{"formula": "Ba4Mg3In", "sg": "P4/mmm, tetragonal", "xc": "r2SCAN meta-GGA", "states at the Fermi level per eV per atom of its element (Ba 5d)": 0.90, "states at the Fermi level per eV per atom of its element (In 5s)": 0.039, "states at the Fermi level per eV per atom of its element (In 5p)": 0.92}
{"formula": "LaPt4Sn", "sg": "F-43m, cubic", "xc": "r2SCAN meta-GGA", "states at the Fermi level per eV per atom of its element (La 5d)": 0.42, "states at the Fermi level per eV per atom of its element (La 4f)": 0.14, "states at the Fermi level per eV per atom of its element (Pt 5d)": 0.39, "states at the Fermi level per eV per atom of its element (Sn 5s)": 0.016, "states at the Fermi level per eV per atom of its element (Sn 5p)": 1.14}
{"formula": "Sr2CaPd4Bi3", "sg": "P-4m2, tetragonal", "xc": "r2SCAN+rVV10", "states at the Fermi level per eV per atom of its element (Sr 4d)": 0.38, "states at the Fermi level per eV per atom of its element (Ca 3d)": 0.22, "states at the Fermi level per eV per atom of its element (Pd 4d)": 0.29, "states at the Fermi level per eV per atom of its element (Bi 6s)": 0.044, "states at the Fermi level per eV per atom of its element (Bi 6p)": 0.54}
{"formula": "V3S2", "sg": "I4/mmm", "xc": "r2SCAN+rVV10", "states at the Fermi level per eV per atom of its element (V 3d)": 0.82, "states at the Fermi level per eV per atom of its element (S 3p)": 0.19}
{"formula": "BaLaIrO6", "sg": "P312, trigonal", "xc": "r2SCAN meta-GGA", "states at the Fermi level per eV per atom of its element (Ba 5d)": 0.12, "states at the Fermi level per eV per atom of its element (La 5d)": 0.081, "states at the Fermi level per eV per atom of its element (La 4f)": 0.046, "states at the Fermi level per eV per atom of its element (Ir 5d)": 1.74, "states at the Fermi level per eV per atom of its element (O 2p)": 0.53}
{"formula": "SrMgPdSn2", "sg": "I-4m2, tetragonal", "xc": "r2SCAN meta-GGA", "states at the Fermi level per eV per atom of its element (Sr 4d)": 0.33, "states at the Fermi level per eV per atom of its element (Pd 4d)": 0.32, "states at the Fermi level per eV per atom of its element (Sn 5s)": 0.041, "states at the Fermi level per eV per atom of its element (Sn 5p)": 0.53}
{"formula": "ordered W5Ge0.5Si2.5", "sg": "I422, tetragonal", "xc": "r2SCAN meta-GGA", "states at the Fermi level per eV per atom of its element (W 5d)": 0.63, "states at the Fermi level per eV per atom of its element (Ge 4s)": 0.009, "states at the Fermi level per eV per atom of its element (Ge 4p)": 0.055, "states at the Fermi level per eV per atom of its element (Si 3p)": 0.066}
{"formula": "BaAuSb", "sg": "P63/mmc, hexagonal", "xc": "r2SCAN+rVV10", "states at the Fermi level per eV per atom of its element (Ba 5d)": 0.013, "states at the Fermi level per eV per atom of its element (Au 5d)": 0.012, "states at the Fermi level per eV per atom of its element (Sb 5s)": 0.004, "states at the Fermi level per eV per atom of its element (Sb 5p)": 0.048}
{"formula": "ScIrAl5", "sg": "P4/mmm", "xc": "r2SCAN meta-GGA", "states at the Fermi level per eV per atom of its element (Sc 3d)": 0.54, "states at the Fermi level per eV per atom of its element (Ir 5d)": 0.27, "states at the Fermi level per eV per atom of its element (Al 3p)": 0.18}
{"formula": "Hf2PdZnGe2", "sg": "Pmc21, orthorhombic", "xc": "r2SCAN meta-GGA", "states at the Fermi level per eV per atom of its element (Hf 5d)": 1.23, "states at the Fermi level per eV per atom of its element (Pd 4d)": 0.32, "states at the Fermi level per eV per atom of its element (Zn 3d)": 0.029, "states at the Fermi level per eV per atom of its element (Ge 4s)": 0.022, "states at the Fermi level per eV per atom of its element (Ge 4p)": 0.19}
{"formula": "TaV4Ru5", "sg": "P4/mmm", "xc": "r2SCAN meta-GGA", "states at the Fermi level per eV per atom of its element (Ta 5d)": 0.58, "states at the Fermi level per eV per atom of its element (V 3d)": 1.31, "states at the Fermi level per eV per atom of its element (Ru 4d)": 0.53}
{"formula": "Ta5GaSn2", "sg": "I4/mcm, tetragonal", "xc": "r2SCAN meta-GGA", "states at the Fermi level per eV per atom of its element (Ta 5d)": 0.77, "states at the Fermi level per eV per atom of its element (Ga 4s)": 0.008, "states at the Fermi level per eV per atom of its element (Ga 4p)": 0.12, "states at the Fermi level per eV per atom of its element (Sn 5s)": 0.014, "states at the Fermi level per eV per atom of its element (Sn 5p)": 0.12}
{"formula": "AgAl8", "sg": "I4/mmm, tetragonal", "xc": "r2SCAN meta-GGA", "states at the Fermi level per eV per atom of its element (Ag 4d)": 0.064, "states at the Fermi level per eV per atom of its element (Al 3p)": 0.23}
{"formula": "ScHf2Ge2", "sg": "P4/mbm, tetragonal", "xc": "r2SCAN meta-GGA", "states at the Fermi level per eV per atom of its element (Sc 3d)": 0.92, "states at the Fermi level per eV per atom of its element (Hf 5d)": 0.77, "states at the Fermi level per eV per atom of its element (Ge 4s)": 0.005, "states at the Fermi level per eV per atom of its element (Ge 4p)": 0.091}
{"formula": "Y10Ge3Si3", "sg": "P-62m", "xc": "r2SCAN meta-GGA", "states at the Fermi level per eV per atom of its element (Y 4d)": 0.71, "states at the Fermi level per eV per atom of its element (Ge 4s)": 0.006, "states at the Fermi level per eV per atom of its element (Ge 4p)": 0.070, "states at the Fermi level per eV per atom of its element (Si 3p)": 0.071}
{"formula": "La2MnIr4Ge3", "sg": "P-4m2, tetragonal", "xc": "r2SCAN meta-GGA", "states at the Fermi level per eV per atom of its element (La 5d)": 0.74, "states at the Fermi level per eV per atom of its element (La 4f)": 0.086, "states at the Fermi level per eV per atom of its element (Mn 3d)": 0.37, "states at the Fermi level per eV per atom of its element (Ir 5d)": 0.42, "states at the Fermi level per eV per atom of its element (Ge 4s)": 0.043, "states at the Fermi level per eV per atom of its element (Ge 4p)": 0.43}